Simulation summary

| Formula | Space group | Theory | Result |
|---|---|---|---|
| Fe4Co8GaGe3 | R-3m, no. 166 | r2SCAN | energy above the ground-state hull 0.0 meV atom⁻¹; atomization energy per atom 4.66 eV atom⁻¹; DOS at E_F 0.16 per eV per atom; unenhanced Sommerfeld coefficient γ 5.9 mJ/(mol K²); density 8.85 g/cm^3 |
| Sc4GaTeSe2 | P2/m | r2SCAN | energy above the ground-state hull 66 meV atom⁻¹; atomization energy per atom 4.67 eV atom⁻¹; DOS at E_F 0.43 per eV per atom; unenhanced Sommerfeld coefficient γ 8.08 mJ/(mol K²); density 5.06 g/cm^3; ΔH_f (incl. SOC) -1.387 eV atom⁻¹ |
| Mg2Pd3Zn6 | P-1, no. 2 | r2SCAN | energy above the ground-state hull 57 meV atom⁻¹; atomization energy per atom 2.63 eV atom⁻¹; DOS at E_F 0.23 per eV per atom; unenhanced Sommerfeld coefficient γ 6.1 mJ/(mol K²); density 7.78 g/cm^3 |
| HfNTe | Pmmn, no. 59 | r2SCAN+rVV10 | energy above the ground-state hull 90 meV atom⁻¹; atomization energy per atom 5.98 eV atom⁻¹; DOS at E_F 0.28 per eV per atom; unenhanced Sommerfeld coefficient γ 1.95 mJ/(mol K²); density 7.57 g/cm^3; ΔH_f (incl. SOC) -1.320 eV atom⁻¹ |
| Ti3Ir2Ga3 | P-62m | r2SCAN | energy above the ground-state hull 61 meV atom⁻¹; atomization energy per atom 5.32 eV atom⁻¹; DOS at E_F 0.27 per eV per atom; unenhanced Sommerfeld coefficient γ 5.04 mJ/(mol K²); density 9.73 g/cm^3; ΔH_f (incl. SOC) -0.717 eV atom⁻¹ |
| Ni3CuGa2 | P4/mmm, no. 123 | r2SCAN | energy above the ground-state hull 52 meV atom⁻¹; atomization energy per atom 4.18 eV atom⁻¹; DOS at E_F 0.47 per eV per atom; unenhanced Sommerfeld coefficient γ 6.60 mJ/(mol K²); density 9.07 g/cm^3 |
| Nb14WGa | P4/mmm, no. 123 | r2SCAN | energy above the ground-state hull 36 meV atom⁻¹; atomization energy per atom 6.34 eV atom⁻¹; DOS at E_F 1.14 per eV per atom; unenhanced Sommerfeld coefficient γ 43.2 mJ/(mol K²); density 9.11 g/cm^3; ΔH_f (incl. SOC) -0.039 eV atom⁻¹ |
| IrCu2 | C2/m, no. 12 | r2SCAN | energy above the ground-state hull 48 meV atom⁻¹; atomization energy per atom 4.92 eV atom⁻¹; DOS at E_F 0.52 per eV per atom; unenhanced Sommerfeld coefficient γ 3.66 mJ/(mol K²); density 14.05 g/cm^3; ΔH_f (incl. SOC) 0.044 eV atom⁻¹ |
| BaCaPt2 | P-6m2, no. 187 | r2SCAN | energy above the ground-state hull 65 meV atom⁻¹; atomization energy per atom 4.74 eV atom⁻¹; DOS at E_F 0.33 per eV per atom; unenhanced Sommerfeld coefficient γ 3.12 mJ/(mol K²); density 8.60 g/cm^3; ΔH_f (incl. SOC) -0.813 eV atom⁻¹ |
| FrEuZnTe3 | Cmcm, no. 63 | r2SCAN+rVV10 | energy above the ground-state hull 30 meV atom⁻¹; DOS at E_F 0.52 per eV per atom; unenhanced Sommerfeld coefficient γ 7.32 mJ/(mol K²); density 6.04 g/cm^3; ΔH_f (incl. SOC) -1.177 eV atom⁻¹ |
| AuSn3 | I4/mmm | r2SCAN | energy above the ground-state hull 83 meV atom⁻¹; atomization energy per atom 3.29 eV atom⁻¹; DOS at E_F 0.34 per eV per atom; unenhanced Sommerfeld coefficient γ 3.24 mJ/(mol K²); density 8.90 g/cm^3; ΔH_f (incl. SOC) 0.005 eV atom⁻¹ |
| Ba2SrMgIn2 | Pmc21, no. 26 | r2SCAN | energy above the ground-state hull 69 meV atom⁻¹; atomization energy per atom 2.43 eV atom⁻¹; DOS at E_F 1.05 per eV per atom; unenhanced Sommerfeld coefficient γ 14.82 mJ/(mol K²); density 4.53 g/cm^3 |
| NiTi2S4 | Fd-3m, no. 227 | r2SCAN | energy above the ground-state hull 0.0 meV atom⁻¹; atomization energy per atom 5.03 eV atom⁻¹; DOS at E_F 0.25 per eV per atom; unenhanced Sommerfeld coefficient γ 4.13 mJ/(mol K²); density 3.92 g/cm^3 |
| LaRu | Pnma | r2SCAN | energy above the ground-state hull 77 meV atom⁻¹; atomization energy per atom 5.28 eV atom⁻¹; DOS at E_F 0.52 per eV per atom; unenhanced Sommerfeld coefficient γ 2.44 mJ/(mol K²); density 7.77 g/cm^3 |
| Ti2RhPt | C2/m, no. 12 | r2SCAN | energy above the ground-state hull 25 meV atom⁻¹; atomization energy per atom 6.01 eV atom⁻¹; DOS at E_F 0.77 per eV per atom; unenhanced Sommerfeld coefficient γ 7.24 mJ/(mol K²); density 10.85 g/cm^3; ΔH_f (incl. SOC) -0.882 eV atom⁻¹ |
| Ca2Ir4ZnSi3 | P-4m2, no. 115 | r2SCAN | energy above the ground-state hull 24 meV atom⁻¹; atomization energy per atom 5.69 eV atom⁻¹; DOS at E_F 0.31 per eV per atom; unenhanced Sommerfeld coefficient γ 7.2 mJ/(mol K²); density 9.83 g/cm^3; ΔH_f (incl. SOC) -0.861 eV atom⁻¹ |